Calculations on H3NbSe6Ta2 in Cm with rVV10 yield a cell volume (24 atoms) of 419.1 Å³.